Calculated properties

| Crystal | Symmetry | Method | Result |
|---|---|---|---|
| Ba2SrAu | P4/mmm, no. 123 | AM05 | cell volume V (4 atoms) 172.3 Å³ |
| Nd4Co3Ga16 | P4/mmm, no. 123 | DFT-PBE | cell volume V 425.3 Å³; number of formula units Z 1; volume per atom 18.49 Å³ |
| MgZnHgCl6 | Cm | r2SCAN+D3(BJ) | cell volume V 415.3 Å³; number of formula units Z 2 |
| ScAlTe3 | P21/m | PET-OMAD-S+D3(BJ) (machine-learned potential) | cell volume V (Z = 2) 292.1 Å³; volume per atom 29.21 Å³ |
| MnFe3F10 | P2/c | r2SCAN+U | cell volume V 369.6 Å³; number of atoms in the cell 28; volume per atom 13.20 Å³ |
| Hf3Au2Zn4 | C2/m | DFT-r2SCAN | cell volume V (Z = 2) 307.4 Å³ |
| cesium | R-3m, no. 166 | DFT-PBEsol | cell volume V (hexagonal axes) 327.4 Å³; number of atoms in the cell 3 |
| URuGa5 | P4/mmm, no. 123 | DFT-r2SCAN | cell volume V (7 atoms) 126.7 Å³ |